{"compound": "BiSeBr", "space_group": "P3m1", "method": "rev-vdW-DF2", "unit cell volume (Z = 1) [Å³]": 94.83}
{"compound": "Cu2Rh3Al5", "space_group": "P4/mmm", "method": "MACE-MPA-0 (machine-learned potential)", "cell volume V (Z = 1) [Å³]": 133.4}
{"compound": "Cu2NiF9", "space_group": "C2", "method": "r2SCAN+U", "unit cell volume [Å³]": 312.5, "number of formula units Z": 2, "volume per atom [Å³]": 13.02}
{"compound": "rock salt CaO", "space_group": "Fm-3m", "method": "r²SCAN", "volume of the unit cell (Z = 4) [Å³]": 111.2}